First-principles data

Within LDA+U, Cd2HgSe4Zn (No. 8) is found to have a unit cell volume of 412.6 Å³, a number of formula units Z of 2 and a volume per atom of 25.79 Å³.
CGe3Pb2Si2 (No. 8) was studied in HISS, where its unit cell volume equals 354.3 Å³, its number of atoms in the cell equals 16 and its volume per atom equals 22.14 Å³.
CaLiZn2 (No. 216) was studied in PW91, where its unit cell volume equals 308.8 Å³, its number of formula units Z equals 4 and its volume per atom equals 19.30 Å³.
Nd2Fe15Co2 (R-3m) was studied in DFT-r2SCAN, where its unit cell volume (hexagonal axes, Z = 3) equals 801.4 Å³ and its volume per atom equals 14.06 Å³.
Within SevenNet-l3i5 (machine-learned potential), La2O4Zn (No. 139) is found to have a unit cell volume of 197.6 Å³ and a number of formula units Z of 2.
Within DFT-PBEsol, C2Nb3Ti3 (No. 25) is found to have a unit cell volume (8 atoms) of 114.7 Å³ and a volume per atom of 14.34 Å³.
Mo3Ti (No. 71) was studied in PET-OMat-S (machine-learned potential), where its unit cell volume equals 251.9 Å³, its number of formula units Z equals 4 and its volume per atom equals 15.75 Å³.
Within PET-OMat-S (machine-learned potential), AlGaSb2 (No. 160) is found to have a unit cell volume (hexagonal axes) of 361.5 Å³ and a number of formula units Z of 3.
Within DFT-r2SCAN, HfZr3O8 (I-42m) is found to have a unit cell volume of 270.0 Å³, a number of formula units Z of 2 and a volume per atom of 11.25 Å³.
AuMo7 (No. 123) was studied in mBEEF, where its unit cell volume equals 124.4 Å³ and its number of formula units Z equals 1.
Ga3AlN3As (P3m1) was studied in MACE-MPA-0 (machine-learned potential), where its unit cell volume equals 112.2 Å³ and its number of atoms in the cell equals 8.
Within optB88-vdW, beta-Bi2Pd is found to have a unit cell volume of 160.4 Å³ and a number of atoms in the cell of 6.
AlMo5 (No. 65) was studied in vdW-DF3-opt2, where its unit cell volume equals 184.3 Å³, its number of formula units Z equals 2 and its volume per atom equals 15.35 Å³.
LiVPtZn (F-43m) was studied in DFT (LDA), where its unit cell volume equals 204.1 Å³ and its number of atoms in the cell equals 16.
AgAlAs2Ca (No. 47) was studied in DFT-PBE, where its unit cell volume equals 138.7 Å³, its number of atoms in the cell equals 5 and its volume per atom equals 27.75 Å³.
Cr3Na3S8Ta (No. 12) was studied in DFT-r2SCAN, where its unit cell volume (Z = 8) equals 2268 Å³.
MgCdS2 (I-42d) was studied in DFT (LDA), where its unit cell volume equals 370.8 Å³ and its number of atoms in the cell equals 16.
Within DFT-r2SCAN, Cs8I7 (No. 225) is found to have a unit cell volume of 3772 Å³, a number of atoms in the cell of 60 and a volume per atom of 62.87 Å³.
ordered In0.75Al0.25As (No. 160) was studied in HISS, where its unit cell volume (hexagonal axes, 24 atoms) equals 636.3 Å³.
Within DFT-PBEsol, MgCdZnO3 (Cm) is found to have a unit cell volume of 156.9 Å³, a number of atoms in the cell of 12 and a volume per atom of 13.08 Å³.
Within DFT-r2SCAN, AgPt5Zn4 (No. 123) is found to have a unit cell volume (Z = 1) of 145.5 Å³ and a volume per atom of 14.55 Å³.
Within DFT-r2SCAN, Chevrel phase Mo6Se8Tm is found to have a unit cell volume (hexagonal axes) of 917.1 Å³ and a number of formula units Z of 3.
Au4BaMg6 (No. 187) was studied in DFT-r2SCAN, where its unit cell volume equals 238.1 Å³, its number of atoms in the cell equals 11 and its volume per atom equals 21.65 Å³.
AlFe3Y2 (No. 166) was studied in PET-OMat-S (machine-learned potential), where its unit cell volume (hexagonal axes) equals 296.7 Å³ and its number of atoms in the cell equals 18.